DFT results

* Fe1 Mg1 O2 (Pmmm): PBE cell volume V 39.41 Å³, number of formula units Z 1, volume per atom 9.853 Å³
* InScO3 (P63/mmc): PBE conventional cell volume (Z = 2) 131.3 Å³
* SrAgGe3 (Fmm2): TM cell volume V (20 atoms) 425.3 Å³
* lithium metatitanate (C2/c): rigid-ion Morse (force field) volume of the unit cell (24 atoms) 213.8 Å³
* Ir2NiAu2 (R-3m): HSE06 cell volume V (hexagonal axes, Z = 3) 224.9 Å³
* Ba1 Hf1 O8 V2 (P-3m1): PET-OMat-S (machine-learned potential) unit-cell volume (Z = 1) 207.5 Å³
* Pt2 Rb4 S2 Se1 Te1 (Cm): r2SCAN volume of the unit cell (20 atoms) 589.6 Å³
* Ta2W2S7Se (P3m1): HSE06+D3(BJ) volume of the unit cell 213.3 Å³, number of formula units Z 1, volume per atom 17.77 Å³